Calculated properties

When Mn₁₆SiC₄ (C2/m, monoclinic) is calculated with r2SCAN meta-GGA, the energy of formation is -0.06 eV/atom.
When CoHf₂O₅ (P6₃/mmc, hexagonal) is calculated with r2SCAN+U, the energy of formation is -3.06 eV/atom.
We ran rMS-RPBEl on a Br-for-Te substitution in Nb₃Te (Pm3̄n, cubic) (1 of 16 replaced) (remark: doubtful: it includes the strain energy of another functional's geometry) and found that its substitution energy is 3.09 eV.
When Mn₂SnF₆ (C2/m, monoclinic) is calculated with r2SCAN+SOC, the magnetic anisotropy constant is 0.057 MJ/m³ and the magnetic anisotropy energy is 0.025 meV per magnetic atom.